First-principles data

Task: estimate the r²SCAN+U fit to orders result for MnRbCl4 (space group R-3) (transition: Curie).
Answer: Weiss constant from a fit to ordered spin states 395 K, width of the magnon spectrum from mapping the energies of magnetic orders onto a spin model 98 meV and spin wave stiffness coefficient from exchange constants fitted to spin configurations 222 meV Å²

Q: What does r²SCAN+U fit to orders give for RaVN2F4 (space group I-4m2) (transition: Néel)?
A: The Weiss constant from a fit to ordered spin states is -317 K, the width of the magnon spectrum from mapping the energies of magnetic orders onto a spin model is 54 meV and the spin-wave velocity (total-energy mapping) is 42.8 km/s.